| compound | space group | method | magnetic moment per atom [μB per atom] |
|---|---|---|---|
| CsK2PuO5 | #71 | r2SCAN+U | 0.00 |
| Fe3Ga | #223 | r²SCAN | 1.90 |